Compound; Symmetry; Case; Functional; Result
Ca(OH)F; P213; gap: HSE06, wavelength: 193, thickness: 500; r2SCAN with independent particles and HSE06's gap, at long wavelengths; "n(0) (IPA) 1.54; Δn(ω→0) in the IPA 0.000"
In2GaAsP2; P4mm; -; r²SCAN; calculated bandgap 0.0 eV